{"formula": "BaCdSi (barium cadmium silicide)", "sg": "P6_3/mmc, No. 194", "xc": "DFT-r2SCAN", "cell volume V (Z = 2) [Å³]": 179.2}
{"formula": "KTaO3 (potassium tantalum oxide)", "sg": "R-3, No. 148", "xc": "DFT-HSE06", "volume of the conventional unit cell (hexagonal axes, Z = 6) [Å³]": 460.2}
{"formula": "BaCaTi2O6 (barium calcium titanium oxide)", "sg": "P4/mmm, No. 123", "xc": "DFT (LDA)", "volume of the unit cell [Å³]": 116.5, "number of formula units Z": 1}
{"formula": "C3H4O2Se", "sg": "P1, No. 1", "xc": "r2SCAN+D4", "volume of the unit cell [Å³]": 106.1, "number of formula units Z": 1}
{"formula": "NiP2 (nickel phosphide)", "sg": "Pnnm, No. 58", "xc": "TM", "conventional cell volume (Z = 2) [Å³]": 80.59}
{"formula": "Si3N4", "sg": "P-43m", "xc": "DFT-r2SCAN", "unit-cell volume (Z = 1) [Å³]": 68.95, "volume per atom [Å³]": 9.850}
{"formula": "InLuC3N6", "sg": "R3c, No. 161", "xc": "DFT-PBEsol", "unit cell volume (hexagonal axes, 66 atoms) [Å³]": 966.9}
{"formula": "NiSr3As2O9", "sg": "P-3m1, No. 164", "xc": "DFT-r2SCAN", "cell volume V [Å³]": 170.7, "number of atoms in the cell": 15, "volume per atom [Å³]": 11.38}
{"formula": "YSc3O6", "sg": "R3", "xc": "DFT (LDA)", "unit-cell volume (hexagonal axes, 30 atoms) [Å³]": 352.7}
{"formula": "FeLaPO", "sg": "P4/nmm, No. 129", "xc": "DFT-r2SCAN", "unit cell volume [Å³]": 137.6, "number of atoms in the cell": 8}
{"formula": "Sc5GeSe2S3", "sg": "C2/m, No. 12", "xc": "HSE12s", "volume of the conventional unit cell [Å³]": 453.3, "number of atoms in the cell": 22}
{"formula": "Pb2FeTaO6", "sg": "P4/mmm", "xc": "r2SCAN+U", "cell volume (Z = 2) [Å³]": 260.6, "volume per atom [Å³]": 13.03}